Computed values

Task: estimate the PBEsol on HSE06 bands + SOC result for KIrSe2 (R-3m).
Answer: isotropically averaged electron mobility μe at 300 K 181.1 cm² V⁻¹ s⁻¹, electron mobility (⊥ c, 300 K) 225.3 cm² V⁻¹ s⁻¹, c-axis component of the electron mobility tensor at 300 K 92.73 cm² V⁻¹ s⁻¹, directionally averaged hole mobility at 300 K 21.22 cm² V⁻¹ s⁻¹, hole mobility within the (001) plane at 300 K 27.64 cm² V⁻¹ s⁻¹ and μh,c (300 K) 8.381 cm² V⁻¹ s⁻¹

Q: What does r²SCAN give for W₂Ir₃Ga (No. 123)?
A: The reflectivity at 450 nm is 58 %, the reflectivity at 550 nm is 57 %, the reflectivity at 633 nm is 57 % and the reflectivity at 650 nm is 56 %.